Crystal; Space group; Theory; Average Bader volume of K [Å3]; Average Bader volume of Pa [Å3]; Average Bader volume of Te [Å3]; Average Bader volume of O [Å3]
K2O12PaTe3; R-3m; r2SCAN; 24.3; 15.9; 9.1; 16.4